Calculated properties

When Nb3Rh3Pd2 [Pmmm] is calculated with r²SCAN, the energy above hull (E_hull) is 64 meV atom⁻¹, the cohesive energy per atom is 5.89 eV/atom, the DOS at the Fermi level is 0.76 per eV per atom, the band value of the electronic specific heat coefficient is 14.32 mJ/(mol K²) and the density ρ is 10.86 g/cm³. When YInGe [Cmcm, #63] is calculated with r²SCAN, the energy above hull (E_hull) is 62 meV atom⁻¹, the cohesive energy per atom is 4.10 eV/atom, the DOS at the Fermi level is 0.31 per eV per atom, the band value of the electronic specific heat coefficient is 2.22 mJ/(mol K²) and the density ρ is 6.65 g/cm³.